Calculated properties

1. CsLiN$_2$H$_4$S$_2$O$_6$ [P$\bar{1}$, no. 2]: r²SCAN electronic permittivity 2.31, ionic permittivity 2.73, refractive index 1.52, birefringence 0.011, reflectance below the gap 0.043, electronic polarisability 14.8 Å³ per formula unit
2. YWO$_4$Br [P$\bar{1}$, no. 2]: r²SCAN shear modulus 24.9 GPa, Young's modulus 64.8 GPa, Poisson ratio 0.30, density 5.51 g/cm³, hydrostatic bulk modulus 53.6 GPa, universal anisotropy index 1.6
3. Pt5Al2Ge [Pbam]: r²SCAN mean Bader charge (Pt) -1.02 e, mean Bader charge (Al) 2.15 e, mean Bader charge (Ge) 0.80 e
4. Ni3Co3S8 [R-3m]: r²SCAN bulk modulus 133 GPa
5. Hf$_2$AlN [R$\bar{3}$m, no. 166]: r²SCAN quadrupole coupling size (Al) 17.9 MHz, highest NQR line (Al) 5.37 MHz, field gradient Vzz (N) -0.06 ×10²¹ V/m², field gradient's asymmetry (N) 0.00, quadrupole coupling size (N) 0.030 MHz, highest NQR line (N) 0.022 MHz
6. Rb$_2$Sc$_2$Te$_3$S [R3m, no. 160]: r²SCAN+rVV10 formation energy -1.58 eV/atom
7. AuAsSe [P2$_1$/c, no. 14]: r²SCAN+rVV10 energy above hull 21 meV/atom, cohesive energy 3.28 eV/atom, density 8.30 g/cm³, formation energy with spin-orbit coupling -0.089 eV/atom
8. ScGe$_2$SbSe$_2$S$_3$ [Cm, no. 8]: HSE06 formation energy -0.68 eV/atom